Simulation summary

compound; space group; system; theory; average lateral strain [%]
Bi4Te2Se; R-3m; +1.6% uniaxial strain along [1-100]; PBE+D3(BJ); -0.557